- Ba3LaYS6 in #167, at 300 K: r2SCAN+rVV10 third-order force as a percentage of the second-order force for classical thermal displacements 16, Γ_4ph as a percentage of Γ_total for heat-carrying phonons 6, off-diagonal contribution to lattice thermal conductivity in percent 13
- GaAl2Te3 in #12, at 300 K: r2SCAN+rVV10 median v_g (heat carriers, lowest-κ direction) 0.67 km/s, median heat-carrier lifetime in the least thermally conductive direction 41 ps
- RaSrLuBiO6 in #7: r2SCAN average QTAIM atomic volume of Ra 24.9 Å³, average QTAIM atomic volume of Sr 17.6 Å³, average QTAIM atomic volume of Lu 11.5 Å³, average QTAIM atomic volume of Bi 12.3 Å³, average QTAIM atomic volume of O 14.5 Å³
- MgHgSn2As3P in #1: PBEsol0+SOC calculated minimum vertical band gap 1.280 eV